Calculated properties

r2SCAN run on orthorhombic magnesium thioaluminate (Pna2₁) finished: net moment per formula unit = 0.00 μB
HSEsol run on orthorhombic CsSmCdTe₃ (Cmcm) (remark: 4f moments left out) finished: total spin moment per formula unit = 0.00 μB
r²SCAN+U+rVV10 run on monoclinic Mn(NH₃)₂F₂ (C2/m) finished: net moment = 0.00 μB/formula unit
r2SCAN run on Zn4TeS3 (P-43m) finished: total magnetic moment per formula unit = 0.00 μB
r²SCAN+U+rVV10 run on monoclinic RbFe₂PdCl₈ (C2/m) finished: net magnetisation = 0.00 μB per formula unit
r2SCAN run on orthorhombic Ta₂WGeC (Cmcm) finished: magnetic moment = 0.00 μB per formula unit
r2SCAN run on rhombohedral MnNi₄Al₃ (R3̄m) finished: magnetic moment = 0.00 μB/formula unit
r2SCAN run on Ga2IrO5 (C2/c) (remark: the magnetic order is undecided) finished: net magnetic moment = 0.19 μB per formula unit
r2SCAN run on rhombohedral Fr₂In(IO₃)₆ (R3̄) finished: magnetic moment per formula unit = 0.99 μB
PBEsol run on tetragonal Fe₃Pt₂Ni (P4/mmm) (remark: another spin order may be lower) finished: net magnetic moment = 9.68 μB/formula unit
r2SCAN run on kesterite Cu2ZnSnSe4 (I-4) finished: total magnetic moment = 0.00 μB/formula unit
HSE06 run on rhombohedral GdGa₃O₆ (R3) (remark: another spin order may be lower) finished: total spin moment = 7.0 μB per formula unit
r²SCAN+U run on LiFeRuO4 (Cm) finished: net moment per formula unit = 2.00 μB
r2SCAN run on orthorhombic BaMg₄Au (Pmma) finished: magnetic moment = 0.00 μB per formula unit
LDA (VWN) run on rhombohedral manganese(II) bromide (R3̄m) (remark: not the ground state) finished: net moment per formula unit = 5.00 μB
r²SCAN+rVV10 run on monoclinic Si₃B₂O₉ (C2) finished: net magnetic moment = 0.00 μB/formula unit
LDA run on rhombohedral Ti₂CoAl₂ (R3m) finished: net moment = 0.14 μB/formula unit
r2SCAN run on La2Co15Ni2 (R-3m) finished: net moment = 26.05 μB/formula unit
r2SCAN run on CaAcSi2 (Amm2) finished: total spin moment per formula unit = 0.00 μB
r2SCAN run on trigonal HfTiW₂C₄ (P3̄m1) finished: total spin moment = 0.00 μB/formula unit
r2SCAN run on tetragonal Pr₂ScNbAs₂ (P4̄m2) (remark: 4f moments left out; the magnetic order is undecided) finished: total spin moment = 1.25 μB per formula unit
r²SCAN+U run on NiPtO3 (R3c) finished: net moment per formula unit = 0.00 μB
r2SCAN run on (NF3)(CF4) (Cm) finished: total magnetic moment per formula unit = 0.00 μB
r2SCAN run on monoclinic SrV₂F₈ (C2/m) (remark: another spin order may be lower) finished: net magnetic moment = 3.99 μB per formula unit